First-principles data

* BrCF₃ (space group P2₁, monoclinic): r2SCAN+rVV10 conventional cell volume 167.5 Å³, number of atoms in the cell 10
* Mg3CrN4 (space group Pnma): r2SCAN conventional cell volume 387.8 Å³, number of formula units Z 4, volume per atom 12.12 Å³
* AlScSn (space group Cmcm, orthorhombic): PBEsol conventional cell volume (12 atoms) 248.5 Å³, volume per atom 20.71 Å³
* Ga₂I₈PbU (space group P2/m, monoclinic): r2SCAN+U conventional cell volume 530.8 Å³, number of formula units Z 1
* Mo₂Na₂Nb₄O₁₇ (space group P321, trigonal): HSE06 conventional cell volume (Z = 1) 362.8 Å³
* LiPdSi (space group P6₃/mmc, hexagonal): r2SCAN conventional cell volume (Z = 2) 81.60 Å³
* CdMg₃ (space group Pm-3m, cubic): CHGNet 0.3.0 (machine-learned potential) conventional cell volume (4 atoms) 88.16 Å³
* BrCl₂I₅Th₂ (space group P1, triclinic): r2SCAN+rVV10 conventional cell volume 704.4 Å³, number of formula units Z 2, volume per atom 35.22 Å³
* Ge5C7 (space group Cm): PBEsol conventional cell volume (24 atoms) 293.7 Å³, volume per atom 12.24 Å³
* S₂Se₃TeZn₆ (space group P1, triclinic): HSE06 conventional cell volume (Z = 1) 274.9 Å³
* C₄Ge₂Si₅Sn (space group P3m1, trigonal): r2SCAN conventional cell volume (12 atoms) 172.6 Å³, volume per atom 14.39 Å³
* Cu₃Sr (space group R-3m, rhombohedral): vdW-DF-cx conventional cell volume (hexagonal axes, 12 atoms) 234.1 Å³
* Pd₅Ti₃ (space group P4/mmm, tetragonal): PET-OMAD-S (machine-learned potential) conventional cell volume 120.2 Å³, number of formula units Z 1
* β-AlNaO₂: r2SCAN conventional cell volume 195.8 Å³, number of atoms in the cell 16
* OY₃ (space group R-3c, rhombohedral): PBEsol conventional cell volume (hexagonal axes) 535.7 Å³, number of formula units Z 6, volume per atom 22.32 Å³
* FeGaRh₂ (space group Cmcm, orthorhombic): r2SCAN conventional cell volume (Z = 8) 429.8 Å³